Q: What does r2SCAN give for ScRuSb$_2$ in P4/nmm?
A: The plasma frequency is 4.92 eV, the square root of the mean-square Fermi velocity is 7.46 ×10⁵ m/s, the ρλ is 16.6 ×10⁻¹⁶ Ω m², the minimum unscreened plasma frequency is 3.08 eV, the maximum Drude plasma frequency is 5.62 eV and the figure of merit ρλ along the optimal transport axis is 13.4 ×10⁻¹⁶ Ω m².

Q: What does PBEsol give for AuAg$_2$Zn in I4/mmm?
A: The lowest optical phonon frequency at Γ (imaginary shown as negative) is 94.05 cm⁻¹, the ρ$_{ab}$ (phonon-limited, 300 K) is 5.189 uOhm cm, the 300 K lattice-scattering resistivity along c is 5.059 uOhm cm, the λ is 0.310 and the electron mean free path at room temperature is 17.48 nm.

Task: estimate the r2SCAN result for RuPdPt$_2$ in P4/mmm.
Answer: d$_{NN}$(Ru–Pt) 2.69 Å and d$_{NN}$(Pd–Pd) 2.74 Å

Task: estimate the PET-OMAD-S (machine-learned potential) result for MgZnSiAl2 in I4mm.
Answer: lowest optical phonon frequency at Γ (imaginary shown as negative) 85.97 cm⁻¹

Task: estimate the r2SCAN result for Li$_2$NbF$_6$ in P$\bar{3}$1m.
Answer: average Bader charge of Li 0.92 e, average Bader charge of Nb 2.75 e and average Bader charge of F -0.77 e

Task: estimate the r2SCAN result for PuMn$_2$ in R$\bar{3}$m.
Answer: Pu 6d projected DOS at the Fermi level (states/eV per Pu atom) 0.41, Pu 5f projected DOS at the Fermi level (states/eV per Pu atom) 0.40 and Mn 3d projected DOS at the Fermi level (states/eV per Mn atom) 0.33

Task: estimate the r²SCAN+rVV10 result for HfZr$_2$Pt$_4$Ge$_4$ in Immm.
Answer: V/N 17.0 Å³ per atom

Q: What does r2SCAN give for Ba$_3$Ti$_4$O$_9$ in R$\bar{3}$m?
A: The N(E) within ~0.4 eV of E$_F$ is 0.327 states/eV per atom, the degree of spin polarisation around E$_F$ is 60.50 % and the largest local spin magnetic moment μ$_{spin}$ is 0.710 μB.